Task: estimate the r2SCAN+rVV10 result for CuSeF in C2/m.
Answer: field gradient Vzz (Cu) -2.83 ×10²¹ V/m², field gradient's asymmetry (Cu) 0.53, quadrupole coupling size (Cu) 15.1 MHz, highest NQR line (Cu) 7.88 MHz, field gradient Vzz (Se) 33.1 ×10²¹ V/m² and field gradient's asymmetry (Se) 0.74

Task: estimate the DFT-r2SCAN result for tetragonal AuGeP2 in I-42d, No. 122.
Answer: mean Bader charge (Au) -0.16 e, mean Bader charge (Ge) 0.70 e and mean Bader charge (P) -0.27 e

Q: What does DFT-HSE06 give for tetragonal Cs2TlCl5 (100) in I4mm, No. 107 (19.3 Å slab)?
A: The calculated band gap is 3.6 eV.

Q: What does r2SCAN + spin-orbit coupling give for holes in Ba3Si6O9N4 in P3 (remark: The holes are so heavy that they may hop rather than move in bands, which the calculation assumes)?
A: The Seebeck coefficient at 900 K (doping 1e+18 per cm³) is 796 μV/K, the Seebeck coefficient at 900 K (doping 1e+19 per cm³) is 598 μV/K, the Seebeck coefficient at 900 K (doping 1e+20 per cm³) is 399 μV/K and the Seebeck coefficient at 900 K (doping 1e+21 per cm³) is 195 μV/K.

Q: What does DFT-r2SCAN give for hexagonal close-packed Ru?
A: The formation energy is 0.0 eV/atom.

Task: estimate the DFT-r2SCAN result for tetragonal CaMg8Ga4 in I4/mmm, No. 139 (remark: metallic, and in good metals electrons carry most of the heat).
Answer: bulk over shear modulus 1.79, longitudinal sound speed 5.12 km/s, transverse sound speed 2.90 km/s, mean sound speed 3.22 km/s, Debye temperature 348 K and minimum lattice thermal conductivity 0.80 W/(m K)

Q: What does DFT-r2SCAN give for tetragonal ordered SrIn2.5Ga1.5 in P-4m2, No. 115?
A: The density is 6.12 g/cm³.

Q: What does DFT-r2SCAN give for orthorhombic Sc3Au4Ge2Si2 in Immm, No. 71?
A: The field gradient's asymmetry (Ge) is 0.99, the quadrupole coupling size (Ge) is 26.5 MHz, the highest NQR line (Ge) is 4.04 MHz, the field gradient Vzz (Si) is 2.19 ×10²¹ V/m² and the field gradient's asymmetry (Si) is 0.59.